{"formula": "BiSc3Te2", "sg": "Immm", "xc": "r²SCAN", "r2SCAN full-QHA average linear CTE at 300 K [ppm/K]": 15.5, "fraction of the positive contribution to thermal expansion canceled by modes with negative Grüneisen parameters at 300 K (r2SCAN) [%]": 0.00}
{"formula": "Mg2ZnS3", "sg": "Cmc21", "xc": "r2SCAN+rVV10", "r2SCAN full-QHA average linear CTE at 300 K [ppm/K]": 5.6, "fraction of the positive contribution to thermal expansion canceled by modes with negative Grüneisen parameters at 300 K (r2SCAN) [%]": 28, "thermal expansion mismatch (mean αL at 300 K by r2SCAN with dispersion vs. 17 × 10⁻⁶/K) [ppm/K]": 11.56}